Task: estimate the G0W0+BSE result for rhombohedral CaTiO$_3$ (#161).
Answer: binding energy of the first direct exciton 0.637 eV, E$_{opt}$ (first bright exciton) 4.496 eV and refractive index n at 589 nm with electron-hole interaction 2.277
Experiment gives CaTiO3 (perovskite, Pnma) a refractive index of 2.34 (at 589 nm).